Simulation summary

HSE06 + SOC run on Ga3 Ru1 (No. 136) finished: intrinsic electrical conductivity divided by the relaxation time at 600 K = 0.0037 ×10¹⁸ per Ω m s, intrinsic electrical conductivity divided by the relaxation time at 900 K = 0.092 ×10¹⁸ per Ω m s
r2SCAN + SOC run on Cu2 Ge1 Hg1 S2 Te2 (No. 42) (remark: The undoped crystal's own electrons and holes change the coefficient by 10 μV/K or more up to 10²⁰ per cm³ at 300 K, up to 10²⁰ at 600 K and up to 10²¹ at 900 K, and the second set's often at heavier doping and lower temperature too. Those values, of which some even have their sign reversed, hang on the overlap, and on giving electrons and holes the same relaxation time. r2SCAN can close a real gap. HSE06 gives these bands a gap of 0.40 eV) finished: c-axis electrical conductivity per relaxation time σ/τ of the undoped material at 300 K = 1.4 ×10¹⁸ per Ω m s, c-axis electrical conductivity per relaxation time σ/τ of the undoped material at 600 K = 2.8 ×10¹⁸ per Ω m s, c-axis electrical conductivity per relaxation time σ/τ of the undoped material at 900 K = 5.0 ×10¹⁸ per Ω m s
r2SCAN + SOC run on Ba3 Li4 Sn8 (No. 12) (remark: The undoped crystal's own electrons and holes change the coefficient by 10 μV/K or more up to 10²⁰ per cm³ at 300 K, up to 10²¹ at 600 K and up to 10²¹ at 900 K, and the second set's often at heavier doping and lower temperature too. Those values, of which some even have their sign reversed, hang on the overlap, and on giving electrons and holes the same relaxation time. r2SCAN can close a real gap. HSE06 gives these bands no gap) finished: intrinsic conductivity per relaxation time σ/τ at 300 K along the least conductive axis = 25 ×10¹⁸ per Ω m s, intrinsic conductivity per relaxation time σ/τ at 600 K along the least conductive axis = 26 ×10¹⁸ per Ω m s, intrinsic conductivity per relaxation time σ/τ at 900 K along the least conductive axis = 28 ×10¹⁸ per Ω m s
r2SCAN + SOC run on F6 Pd1 Sr2 (No. 64) (remark: The holes are so heavy that they may hop rather than move in bands, which the calculation assumes) finished: intrinsic b-axis conductivity per unit relaxation time (σb/τ) at T = 900 K = 1.4e-05 ×10¹⁸ per Ω m s, c-axis electrical conductivity per relaxation time σ/τ of the undoped material at 900 K = 1.5e-05 ×10¹⁸ per Ω m s
r2SCAN + SOC run on Cu1 Ge4 Hf2 (No. 63) (remark: The undoped crystal's own electrons and holes change the coefficient by 10 μV/K or more up to 10²¹ per cm³ at 300 K, up to 10²¹ at 600 K and up to 10²¹ at 900 K, and the second set's often at heavier doping and lower temperature too. Those values hang on the overlap, and on giving electrons and holes the same relaxation time) finished: intrinsic electrical conductivity divided by the relaxation time at 300 K = 230 ×10¹⁸ per Ω m s, intrinsic electrical conductivity divided by the relaxation time at 600 K = 230 ×10¹⁸ per Ω m s, intrinsic electrical conductivity divided by the relaxation time at 900 K = 230 ×10¹⁸ per Ω m s
r2SCAN + SOC run on Bi3 F1 Sr5 (No. 140) (remark: The undoped crystal's own electrons and holes change the coefficient by 10 μV/K or more up to 10¹⁸ per cm³ at 300 K, up to 10¹⁹ at 600 K and up to 10¹⁹ at 900 K, and the second set's often at heavier doping and lower temperature too. Those values hang on the gap, and on giving electrons and holes the same relaxation time. r2SCAN usually makes a gap too narrow. HSE06 gives these bands a gap of 0.01 eV) finished: intrinsic electrical conductivity divided by the relaxation time at 300 K = 0.11 ×10¹⁸ per Ω m s, intrinsic electrical conductivity divided by the relaxation time at 600 K = 0.59 ×10¹⁸ per Ω m s, intrinsic electrical conductivity divided by the relaxation time at 900 K = 1.5 ×10¹⁸ per Ω m s
r2SCAN + SOC run on S2 Sc1 Tl1 (No. 194) (remark: The undoped crystal's own electrons and holes change the coefficient by 10 μV/K or more up to 10¹⁸ per cm³ at 900 K, and the second set's often at heavier doping and lower temperature too. Those values hang on the gap, and on giving electrons and holes the same relaxation time. r2SCAN usually makes a gap too narrow. HSE06 gives these bands a gap of 1.27 eV) finished: intrinsic electrical conductivity divided by the relaxation time at 600 K = 0.00060 ×10¹⁸ per Ω m s, intrinsic electrical conductivity divided by the relaxation time at 900 K = 0.026 ×10¹⁸ per Ω m s
r2SCAN + SOC run on Ca3 Sb4 Sr2 (No. 14) (remark: The undoped crystal's own electrons and holes change the coefficient by 10 μV/K or more up to 10¹⁸ per cm³ at 300 K, up to 10²⁰ at 600 K and up to 10²⁰ at 900 K, and the second set's often at heavier doping and lower temperature too. Those values, of which some even have their sign reversed, hang on the gap, and on giving electrons and holes the same relaxation time. r2SCAN usually makes a gap too narrow. HSE06 gives these bands a gap of 0.52 eV) finished: undoped electrical conductivity over relaxation time along the best-conducting direction at 300 K = 0.044 ×10¹⁸ per Ω m s, undoped electrical conductivity over relaxation time along the best-conducting direction at 600 K = 1.7 ×10¹⁸ per Ω m s, undoped electrical conductivity over relaxation time along the best-conducting direction at 900 K = 6.5 ×10¹⁸ per Ω m s, undoped electrical conductivity normalised by relaxation time τ (second principal axis, 300 K) = 0.033 ×10¹⁸ per Ω m s, undoped electrical conductivity normalised by relaxation time τ (second principal axis, 600 K) = 1.2 ×10¹⁸ per Ω m s, undoped electrical conductivity normalised by relaxation time τ (second principal axis, 900 K) = 4.9 ×10¹⁸ per Ω m s
r2SCAN + SOC run on Ba6 Se1 Te5 (No. 12) finished: intrinsic electrical conductivity divided by the relaxation time at 900 K = 0.00020 ×10¹⁸ per Ω m s
r2SCAN + SOC run on Ge3 Na1 P3 (No. 26) finished: intrinsic a-axis conductivity normalised by the relaxation time τ at 900 K = 0.0014 ×10¹⁸ per Ω m s, intrinsic b-axis conductivity per unit relaxation time (σb/τ) at T = 900 K = 0.0010 ×10¹⁸ per Ω m s, c-axis electrical conductivity per relaxation time σ/τ of the undoped material at 900 K = 0.0017 ×10¹⁸ per Ω m s
r2SCAN + SOC run on As3 Ga5 S3 (No. 25) finished: intrinsic electrical conductivity divided by the relaxation time at 900 K = 0.0017 ×10¹⁸ per Ω m s